Formula, Space group, Method, Volume [Å³ per atom]
Mn₂GaGe, P2₁, DFT-r2SCAN, 14.5